DFT results

Q: What does rev-vdW-DF2 give for Ta2MoS6 in P3m1, trigonal?
A: The energy of formation is -1.05 eV/atom.

Task: estimate the r2SCAN+rVV10 result for RbCd2Zn2Sb3 in P63/mmc, hexagonal.
Answer: energy of formation -0.21 eV/atom